First-principles data

Within HSE06, the (001) orthorhombic In$_{4}$As$_{3}$P surface [Pmm2] (terminated by In over 2 As, from the bulk band edges) is found to have a valence band maximum below the vacuum level of 5.08 eV.